DFT results

Calculations on interstitial He in Ni7AsP2 [Cc] with DFT-r2SCAN (remark: in a cell of 20 atoms) yield a binding energy of a single interstitial He atom of -1.92 eV and a volume occupied by a single inserted He atom of 13.4 Å^3. With DFT-r2SCAN, we obtain for interstitial He in BaTa10C9 [P4/mmm] a binding energy of a single interstitial He atom of -0.29 eV, a volume occupied by a single inserted He atom of 0.1 Å^3 and a change in total magnetization of the cell upon insertion of one He atom of 0.00 μB.